DFT results

- BaMnSe₃ (P2₁/m, monoclinic): r2SCAN+rVV10 conventional cell volume (10 atoms) 257.9 Å³
- ZrNi2Cu3 (P6/mmm): PBEsol volume of the unit cell 77.46 Å³, number of atoms in the cell 6, volume per atom 12.91 Å³
- ZnNiSb (F-43m): r2SCAN+rVV10 unit cell volume 201.0 Å³, number of formula units Z 4
- Ba₂Sr₂N₂FBr (P2/m, monoclinic): HSE06 unit-cell volume 385.0 Å³, number of atoms in the cell 16
- YLuLa6O2 (Pmma): PBEsol unit-cell volume 524.5 Å³, number of formula units Z 2
- ordered MgAs₀.₅P₃.₅ (P1, triclinic): HSE06 volume of the conventional unit cell (10 atoms) 200.9 Å³, volume per atom 20.09 Å³
- ScFe4In (F-43m): r2SCAN volume of the unit cell (Z = 4) 355.7 Å³
- CsCa₃Pt (P2₁/c, monoclinic): r2SCAN unit cell volume (20 atoms) 973.0 Å³
- Rb₃MnO₄ (C2, monoclinic): r2SCAN+U volume of the unit cell 332.6 Å³, number of atoms in the cell 16
- NaAuPbSe₂ (P2/c, monoclinic): PBEsol unit cell volume 267.1 Å³, number of atoms in the cell 10
- MgCuGaAl₃O₈ (R3m, rhombohedral): PBEsol conventional cell volume (hexagonal axes) 407.8 Å³, number of atoms in the cell 42
- wurtzite BeTe (P63mc): PBEsol unit cell volume 87.98 Å³, number of formula units Z 2
- zinc dichloride (R3̄m, rhombohedral): MACE-MPA-0+D3(BJ) (machine-learned potential) volume of the unit cell (hexagonal axes) 191.5 Å³, number of atoms in the cell 9, volume per atom 21.27 Å³
- HfV2C2 (R-3m): PBEsol unit cell volume (hexagonal axes, Z = 3) 170.5 Å³, volume per atom 11.37 Å³
- cubic perovskite potassium tantalum oxide: r2SCAN conventional cell volume (Z = 1) 63.53 Å³
- hexagonal close-packed titanium: GFN1-xTB (tight binding) cell volume V (2 atoms) 36.52 Å³
- 3R-WSe2 (R3m): r2SCAN+rVV10 unit cell volume (hexagonal axes) 186.4 Å³, number of atoms in the cell 9
- In2Ga4AlAs7 (Imm2): PET-OMat-S+D3(BJ) (machine-learned potential) cell volume (28 atoms) 684.4 Å³
- BaCaSi (Pnma): r2SCAN+rVV10 conventional cell volume (12 atoms) 391.2 Å³
- Na2EuPt3P3 (P-62m): r2SCAN+rVV10 volume of the unit cell 178.5 Å³, number of formula units Z 1, volume per atom 19.83 Å³
- U₃Si₂C₂ (I4/mmm, tetragonal): r2SCAN unit-cell volume (Z = 2) 238.1 Å³, volume per atom 17.01 Å³
- VAl2 (I4/mmm): SevenNet-0 (machine-learned potential) (remark: not the ground state; doubtful: it relaxed to a cell whose proportions differ from the given one's by over 8%) volume of the unit cell (Z = 2) 88.26 Å³
- HfPd₃Zn₂ (P3̄m1, trigonal): r2SCAN unit-cell volume 184.3 Å³, number of formula units Z 2
- antiperovskite La₃InO (Pm3̄m, cubic): LDA volume of the conventional unit cell (Z = 1) 125.1 Å³, volume per atom 25.02 Å³